r2SCAN shifted to the HSE06 gap run on NaAuF4 (space group I4/mcm) finished: static refractive index n(0) = 1.63, ion-clamped dielectric constant = 2.65, n at 589 nm = 1.65, static electronic birefringence = 0.109, birefringence Δn at 589 nm = 0.118, reciprocal dispersive power = 41
PET-OMAD-S+D3(BJ) (machine-learned potential) run on trigonal Ca₂Ga₂S₅ (space group P-3m1) finished: atomic volume = 21.3 Å3/atom
r2SCAN+rVV10 run on triclinic AgTiPS₅ (space group P-1) finished: C45 = 0.8 GPa, C46 = 2.1 GPa, C56 = 1.5 GPa
vdW-DF2 run on Ag6Sn5 (space group C2/c), neutral Ag interstitial, 44-atom cell, Sn-rich (remark: doubtful: it includes the strain energy of another functional's geometry) finished: formation enthalpy = 0.73 eV
r2SCAN+rVV10 run on Cmcm ZrSi2(010) on I-42d ZnGeAs2(100) finished: shortest nearest-neighbor distance across the interface = 2.33 Å
r2SCAN meta-GGA run on orthorhombic Mo₃B₄ (space group Immm) finished: shear elastic modulus = 192 GPa, modulus of elasticity = 480 GPa
r2SCAN+rVV10 run on tetragonal Cs₄HTeI (space group I4mm) finished: per-atom electron population of the occupied Cs(5p) states = 6.0, DOS-weighted average of E − E_VBM over occupied Cs 5p states = -8.76 eV, per-atom electron population of the occupied H(1s) states = 1.7, DOS-weighted average of E − E_VBM over occupied H 1s states = -0.91 eV, per-atom electron population of the occupied Te(5s) states = 1.8, DOS-weighted average of E − E_VBM over occupied Te 5s states = -8.74 eV
r2SCAN+U run on monoclinic CrV₂(PO₄)₃ (space group C2/c) finished: hole effective mass along b = 9.7 m_e, hole effective mass at 24° from the normal to the ab plane = 19 m_e